| formula | symmetry | case | functional | result |
|---|---|---|---|---|
| PdGeO4 | C2/m | at 300 K | r²SCAN+rVV10 | intragranular κ_lat along the a axis (grain size 100 nm) 3.1 W m⁻¹ K⁻¹; phonon thermal conductivity in the b direction inside one 100 nm grain 42 W m⁻¹ K⁻¹; κ_L ∥ c (within one 100 nm grain) 41 W m⁻¹ K⁻¹ |
| rhombohedral In₅Ga₃As₅Sb₃ | #160 | +2.4% biaxial strain in the (0001) plane | vdW-DF3-opt2 | E_strain 8.892 meV per atom; average in-plane normal stress (+ tensile, − compressive) 2.104 GPa |
| BaBi(PO4)2 | P-3 | - | r²SCAN shifted to the HSE06 gap | α at 589 nm (direct transitions only) 20 per μm |
| LaCu4P2 | R-3m | - | r2SCAN | phosphorus 3p occupation number per atom 4.0; centroid of the occupied P 3p PDOS (E_F = 0) -4.29 eV |